Simulation summary

Task: estimate the r2SCAN result for GeIr₃La₄ (space group No. 25).
Answer: cell volume V (Z = 1) 197.9 Å³ and volume per atom 24.74 Å³

Q: What does PET-MAD-S 1.6 (machine-learned potential) give for Hf₂N₆W₃Zr (space group No. 143)?
A: The unit-cell volume (12 atoms) is 139.7 Å³.